DFT results

r²SCAN predicts that Zr2NbRh5 (Pbam) has a field gradient Vzz (Zr) of -1.39 ×10²¹ V/m², a field gradient's asymmetry (Zr) of 0.02, a quadrupole coupling size (Zr) of 5.93 MHz, a highest NQR line (Zr) of 1.78 MHz, a field gradient Vzz (Nb) of 5.45 ×10²¹ V/m² and a field gradient's asymmetry (Nb) of 0.64.
r²SCAN gives D022 VPd3 (I4/mmm) a magnetic moment of 0.00 μB per atom.
r²SCAN with spin–orbit coupling predicts that electrons in MgSnAsP (I212121) has a highest power factor over relaxation time (300 K) of 20 ×10¹⁰ W/(m K² s), a highest power factor over relaxation time (600 K) of 56 ×10¹⁰ W/(m K² s) and a highest power factor over relaxation time (900 K) of 85 ×10¹⁰ W/(m K² s).
r²SCAN gives Sc4AuCBi (Cmcm, orthorhombic) a field gradient Vzz (C) of 0.53 ×10²¹ V/m², a field gradient's asymmetry (C) of 0.51, a field gradient Vzz (Bi) of -16.9 ×10²¹ V/m², a field gradient's asymmetry (Bi) of 0.02, a quadrupole coupling size (Bi) of 173 MHz and a highest NQR line (Bi) of 28.8 MHz.
r²SCAN gives Bi2IrMg6 (P-62m, hexagonal) a states at Fermi level with spin-orbit coupling of 0.52 per eV per atom.
r²SCAN+U shifted to the HSE06 gap predicts that HfUAcO6 (P-31c, trigonal) has an onset of direct absorption at 1 per μm of 4.05 eV, a calculated onset above band gap of 0.19 eV, an onset of direct absorption at 10 per μm of 5.63 eV, a direct absorption at 589 nm of 0.00 per μm and an efficiency of an ideal solar cell 0.5 μm thick by direct absorption of 0.0 %.
r²SCAN+rVV10 with HSE06 band edges predicts that PtTeS on ZrS2 (remark: this method failed a lab check: barrier for holes) has a hole barrier from the lower sheet into the upper of -0.494 eV.
r²SCAN+U+rVV10 gives CrCdRb2Cl6 (I4/mmm, tetragonal) an electron effective mass of 0.62 electron masses.
r²SCAN gives AlYSr2S5 (Cmc2_1, orthorhombic) a mean longitudinal polar phonon of 33 meV.
PBEsol+DMFT gives the point defect Fe_Nb in Nb3S4 (P6_3/m, hexagonal) (16.7% Fe) a largest lasting moment of a d shell in the paramagnet of 2.568 μB and a largest instantaneous moment of a d shell of 2.795 μB.
r²SCAN predicts that AlGdCaO4 (I4mm, tetragonal) has a formation energy of -3.47 eV per atom.
r²SCAN+U predicts that NbPtNiO6 (P4_2nm, tetragonal) has a site moments (Ni) of 1.73 μB and a site moments (Pt) of 0.27 μB.